Calculated properties

Task: estimate the MACE-MPA-0 (machine-learned potential) result for TaNb3C4 (space group Imm2).
Answer: modulus of rigidity (Hill average) 83.94 GPa, Young's modulus (Voigt–Reuss–Hill average) 231.7 GPa, Poisson's ratio (Voigt–Reuss–Hill average) 0.380, longitudinal wave velocity of the polycrystalline aggregate 6.956 km s⁻¹, vt (polycrystal) 3.060 km s⁻¹ and Debye temperature (elastic) 452.3 K

Task: estimate the PBE result for SnSi3 (space group P3m1) (on the lattice of GeSi3).
Answer: calculated E_gap 0.00 eV

Task: estimate the r²SCAN+U result for NiAcF6 (space group No. 12) (remark: the magnetic order is undecided).
Answer: maximum atomic magnetic moment μ_max 0.90 μ_B, magnetization 0.12 T and magnetic energy difference ΔE = E_other − EFM (lowest-energy other order) 0.0 meV per magnetic atom

Task: estimate the PET-MAD-S 1.6 (machine-learned potential) result for GaScN2 (space group R-3m).
Answer: B0 229 GPa

Q: What does r²SCAN+U give for VSb2O6(OH) (space group No. 2)?
A: The calculated E_gap is 1.60 eV.

Task: estimate the optB86b-vdW result for CsGaCl4 (space group P21/m).
Answer: ρ_calc 3.10 g/cc

Task: estimate the HSE06 result for Rb3Y3Te2S4 (space group No. 164).
Answer: calculated Eg^dir 2.15 eV

Q: What does r²SCAN give for Sr2CuH6 (space group No. 164)?
A: The V/N is 11.1 Å³/atom.